First-principles data

When SrLuAgSe$_3$ (Cmcm, #63) (in the unit cell of SrLaAgSe$_3$) is calculated with PBEsol, the lowest zone-centre optic mode frequency (negative when imaginary) is 23.72 cm⁻¹, the average high-frequency dielectric constant is 7.501 and the mean long-wavelength refractive index is 2.739. When MgZn$_5$S$_2$Se$_4$ (Cm, #8) (uniaxial strain ∥ [001]: -1.5%, transverse dimensions constant) is calculated with r2SCAN, the lowest zone-centre optic mode frequency (negative when imaginary) is 49.05 cm⁻¹, the average high-frequency dielectric constant is 5.649 and the mean long-wavelength refractive index is 2.377. We ran PET-MAD-S 1.6 (machine-learned potential) on Ba2Al (I4/mmm) and found that its lowest zone-centre optic mode frequency (negative when imaginary) is 55.08 cm⁻¹. We ran MACE-MPA-0 (machine-learned potential) on In$_3$AuSb$_4$ (I$\bar{4}$2m, #121) (in the unit cell of In$_3$GaSb$_4$) and found that its lowest zone-centre optic mode frequency (negative when imaginary) is 40.40 cm⁻¹. When NiMnCo2B2 (Fmm2) (+2.25% shear strain between [001] and [100]) is calculated with r2SCAN, the lowest zone-centre optic mode frequency (negative when imaginary) is 143.7 cm⁻¹. When SnBr$_2$ (C2/m, #12) is calculated with LDA, the lowest zone-centre optic mode frequency (negative when imaginary) is 29.05 cm⁻¹. We ran PET-OMat-S (machine-learned potential) on Ti$_3$Ga$_2$ (R$\bar{3}$m, #166) and found that its lowest zone-centre optic mode frequency (negative when imaginary) is 125.2 cm⁻¹. When SrGa$_5$ (P6/mmm, #191) is calculated with MACE-MPA-0 (machine-learned potential), the lowest zone-centre optic mode frequency (negative when imaginary) is 43.91 cm⁻¹. When Pt$_4$AlGa$_3$Ge$_4$ (P$\bar{4}$3m, #215) (-2% uniaxial deformation along [001]) is calculated with r2SCAN, the lowest zone-centre optic mode frequency (negative when imaginary) is 81.79 cm⁻¹. When Ga3Al2N4As (R3m) is calculated with r2SCAN, the lowest zone-centre optic mode frequency (negative when imaginary) is 40.56 cm⁻¹. When PbB2HfSe6 (R-3) is calculated with MACE-MPA-0 (machine-learned potential), the lowest zone-centre optic mode frequency (negative when imaginary) is 19.40 cm⁻¹. When HfNb$_2$S$_6$ (P$\bar{3}$1m, #162) is calculated with r²SCAN+D3(BJ), the lowest zone-centre optic mode frequency (negative when imaginary) is 92.63 cm⁻¹. We ran EAM (force field) on Ti$_2$CoAl$_3$ (R$\bar{3}$m, #166) (remark: doubtful: it relaxed to a cell whose proportions differ from the given one's by over 8%) and found that its lowest zone-centre optic mode frequency (negative when imaginary) is -44.22 cm⁻¹. We ran PBEsol on Cs$_2$HgGeS$_4$ (C2, #5) (in the unit cell of Cs$_2$HgSnS$_4$) and found that its lowest zone-centre optic mode frequency (negative when imaginary) is 32.61 cm⁻¹, its average high-frequency dielectric constant is 5.163 and its mean long-wavelength refractive index is 2.272. We ran PBEsol on W$_2$V$_2$CN$_3$ (Cmmm, #65) and found that its lowest zone-centre optic mode frequency (negative when imaginary) is -211.9 cm⁻¹. We ran HSE06 on YTaN$_2$O (Pmc2$_1$, #26) and found that its lowest zone-centre optic mode frequency (negative when imaginary) is 91.74 cm⁻¹. When Li3Tl (Fm-3m) (at 3 GPa) is calculated with SOGGA, the lowest zone-centre optic mode frequency (negative when imaginary) is 222.0 cm⁻¹. When orthorhombic Cd$_2$SnO$_4$ (applied [001]–[010] shear of +3.6%) is calculated with r2SCAN, the lowest zone-centre optic mode frequency (negative when imaginary) is 76.30 cm⁻¹. We ran r2SCAN on PbNb2GaSb2 (P-4m2) and found that its lowest zone-centre optic mode frequency (negative when imaginary) is 75.21 cm⁻¹. When W$_2$AuPd$_3$ (Pmm2, #25) (uniaxial strain ∥ [001]: +2.4%, transverse dimensions constant) is calculated with r2SCAN, the lowest zone-centre optic mode frequency (negative when imaginary) is 68.07 cm⁻¹. We ran MACE-MPA-0 (machine-learned potential) on Ti$_2$Mo$_2$CN (Imm2, #44) and found that its lowest zone-centre optic mode frequency (negative when imaginary) is 137.0 cm⁻¹. We ran r2SCAN on Li$_2$TiN$_2$ (P$\bar{3}$m1, #164) (uniaxial strain ∥ [1$\bar{1}$00]: +2.4%, transverse dimensions constant) and found that its lowest zone-centre optic mode frequency (negative when imaginary) is -54.42 cm⁻¹, its average high-frequency dielectric constant is 8.892 and its mean long-wavelength refractive index is 2.982. We ran PBEsol on Na$_2$TaSBr$_5$ (I4mm, #107) and found that its lowest zone-centre optic mode frequency (negative when imaginary) is -57.45 cm⁻¹, its average high-frequency dielectric constant is 4.083 and its mean long-wavelength refractive index is 2.021. We ran PET-MAD-S 1.6 (machine-learned potential) on ordered In$_{0.5}$Al$_{0.5}$Ge (P4/mmm, #123) (in the unit cell of InAlSn$_2$) and found that its lowest zone-centre optic mode frequency (negative when imaginary) is -33.55 cm⁻¹.